Calculations on HfZr2SiO8 (Pm) with vdW-DF2 yield a unit cell volume of 147.6 Å³ and a number of formula units Z of 1. Calculations on Ga4Al2SbAs5 (Cm) with PBEsol yield a unit-cell volume (24 atoms) of 569.5 Å³. Calculations on Sc6WO12 (R-3) with SevenNet-0 (machine-learned potential) yield a cell volume (hexagonal axes) of 666.6 Å³ and a number of atoms in the cell of 57. With r2SCAN+rVV10, we obtain for barium hydride fluoride (P4/nmm) a unit-cell volume of 103.0 Å³, a number of atoms in the cell of 6 and a volume per atom of 17.17 Å³. With optB86b-vdW, we obtain for Ca3Cu2O4Cl2 (I4/mmm) a unit-cell volume of 312.8 Å³ and a number of atoms in the cell of 22. Calculations on Mn3InCr2O9 (P63cm) with r2SCAN yield a cell volume V of 316.2 Å³ and a number of formula units Z of 2. With PBEsol, we obtain for bismuth niobate (Cmmm) a unit cell volume (Z = 2) of 168.4 Å³. Calculations on BiMgSe2I (C2/m) with r2SCAN+rVV10 yield a volume of the unit cell of 559.6 Å³ and a number of atoms in the cell of 20. With revTPSS, we obtain for zinc metagermanate (Amm2) a conventional cell volume (10 atoms) of 147.3 Å³ and a volume per atom of 14.73 Å³. With r2SCAN, we obtain for Ti2CTe (P63/mmc) a volume of the conventional unit cell of 120.8 Å³ and a number of formula units Z of 2. With optB86b-vdW, we obtain for Sr3Cu2S2F4 (I4/mmm) a unit cell volume (Z = 2) of 363.7 Å³. With BEEF-vdW, we obtain for In5Zn (Cmmm) a cell volume of 322.4 Å³ and a number of formula units Z of 2. With PBEsol, we obtain for IrNi6Au (P4/mmm) a unit cell volume of 93.57 Å³, a number of atoms in the cell of 8 and a volume per atom of 11.70 Å³. Calculations on AlRhNiZn (Imm2) with HSE06 yield a cell volume V of 100.4 Å³ and a number of atoms in the cell of 8. With vdW-DF-cx, we obtain for ordered SnS0.5Se0.5 (R-3m) a unit cell volume (hexagonal axes) of 313.0 Å³ and a number of atoms in the cell of 12. With HSE06, we obtain for MgNb2O5 (Cmcm) a cell volume of 395.0 Å³ and a number of formula units Z of 4. Calculations on CsSnGaCl6 (P312) with r2SCAN+SOC yield a unit cell volume (9 atoms) of 313.7 Å³. Calculations on MgCuPCl (R3m) with LDA yield a conventional cell volume (hexagonal axes) of 221.0 Å³ and a number of formula units Z of 3. Calculations on ZnSnAsSb (R3m) with SevenNet-l3i5 (machine-learned potential) yield a cell volume V (hexagonal axes, Z = 3) of 349.7 Å³. With r2SCAN+U, we obtain for low-temperature clinopyroxene LiVSi2O6 a conventional cell volume (40 atoms) of 412.4 Å³. Calculations on KBa3RuO6 (R-3c) with r2SCAN yield a unit cell volume (hexagonal axes, Z = 6) of 1114 Å³. Calculations on In7Bi3As2Sb2 (R3m) with r2SCAN yield a volume of the conventional unit cell (hexagonal axes, Z = 3) of 1454 Å³ and a volume per atom of 34.61 Å³. Calculations on La16Ga15SbO48 (R-3) with HSE06 yield a cell volume (hexagonal axes, 240 atoms) of 2880 Å³ and a volume per atom of 12.00 Å³. With r2SCAN, we obtain for Mg8Ga2SnPb (I4/mmm) a unit cell volume (24 atoms) of 579.8 Å³. With HSE06, we obtain for ThHfO4 (P-4m2) a unit cell volume of 75.84 Å³ and a number of atoms in the cell of 6. With r2SCAN+rVV10, we obtain for CsNaLiSb (Pmn21) a unit cell volume (8 atoms) of 278.2 Å³. Calculations on zinc-blende SiGe with MACE-MPA-0 (machine-learned potential) yield a unit cell volume of 173.6 Å³ and a number of formula units Z of 4. Calculations on Ta2CrRuN2 (P4mm) with PET-OMat-S (machine-learned potential) yield a unit cell volume of 70.07 Å³ and a number of atoms in the cell of 6. Calculations on Ti4O5 (I4/m) with PBEsol yield a unit cell volume of 176.6 Å³ and a number of formula units Z of 2. With HSEsol, we obtain for NaB3O5 (P21/c) a unit cell volume of 1186 Å³ and a number of formula units Z of 12. With vdW-DF3-opt2, we obtain for zinc telluride a unit cell volume of 229.9 Å³, a number of formula units Z of 4 and a volume per atom of 28.74 Å³. With HSEsol, we obtain for Cu2CdSiSe3S (Cm) a unit cell volume (16 atoms) of 337.1 Å³ and a volume per atom of 21.07 Å³.